Computed values

We ran r2SCAN+rVV10 on RhMgSrBa (R3m) and found that its energy per unit area required to peel a layer from the bulk is 31.3 meV/Å^2, its energy of exfoliation is 139 meV per atom, its monolayer density of states at the Fermi level is 0.52 per eV per atom, its vacuum potential jump across the isolated layer is 0.02 eV and its net magnetic moment of the monolayer is 0.24 μB per formula unit.